lutetium(III) sulfide (Lu2S3) (Pnma); HSE06+D3(BJ); lowest photon energy hν with α ≥ 10 μm⁻¹: 2.754 eV; reflectivity at 589 nm: 26.72 %; refractive index at a wavelength of 589 nm: 3.139; refractive index at a wavelength of 193 nm: 2.922; Im(ñ) at 193 nm: 2.255
Al4B6O15 (R3), substitutional F impurity at the O site, Wyck. 9b, frac. coords. 0.17 0.8 0.9; r2SCAN with HSE06 band edges; PL band width W(300 K) for hole capture by the -1 state: 1.11 eV
Mg2PN3(100) covered by Al(100); r2SCAN+rVV10 (remark: this method failed a lab check: work of separation); work of separation per unit area: 1.26 J/m2
2H-SnS2 (P-3m1), Cl on S's site, in the growth that favours it most; r2SCAN+rVV10 with HSE06 band edges (remark: further charges may be stable); energy of formation for net charge +1 with the electron chemical potential at the VBM: -1.15 eV; energy of formation for net charge -1 with the electron chemical potential at the VBM: 3.27 eV
Sr2PtAgN (P4/mmm); DFT (r2SCAN); reflectance at a wavelength of 450 nm: 45 %; reflectance at a wavelength of 550 nm: 43 %; reflectance at a wavelength of 633 nm: 44 %; reflectance at a wavelength of 650 nm: 44 %
ScCo2B2C (I4/mmm); DFT (r2SCAN); bulk modulus K: 211 GPa
silver metagermanate (Ag2GeO3) (Cmc2_1), CB electrons; HSE06 + SOC; Seebeck coefficient at 600 K and a carrier concentration of 1e+18 cm⁻³: -455 μV K⁻¹; Seebeck coefficient at 600 K and a carrier concentration of 1e+19 cm⁻³: -261 μV K⁻¹; Seebeck coefficient at 600 K and a carrier concentration of 1e+20 cm⁻³: -98 μV K⁻¹
CdHg2ZnS4 (Cm), -1.5% axial strain in the [100] direction; Stillinger-Weber (force field); lowest ω_opt(Γ) (< 0 if imaginary): 62.83 cm-1
CeVSe3 (Cmcm); DFT (r2SCAN); calculated band gap E_g: 0.00 eV
HfPt6In (P4/mmm); DFT (r2SCAN); 11 component of the elastic stiffness tensor in Voigt notation: 315 GPa; 12 component of the elastic stiffness tensor in Voigt notation: 188 GPa; 13 component of the elastic stiffness tensor in Voigt notation: 190 GPa; 33 component of the elastic stiffness tensor in Voigt notation: 307 GPa; 44 component of the elastic stiffness tensor in Voigt notation: 102 GPa; 66 component of the elastic stiffness tensor in Voigt notation: 111 GPa
Pb2Ti4O9F2 (C2/m), (110) slab, Pb-terminated, with O beneath, from the bulk band edges; DFT (r2SCAN); surface electron affinity χ: 3.82 eV
potassium hexafluoroarsenate(V) (KAsF6) (R-3); HSE06+BSE; ground-state direct-exciton binding energy: 3.618 eV; lowest bright exciton energy: 5.738 eV; refractive index at 589 nm including excitonic effects: 1.476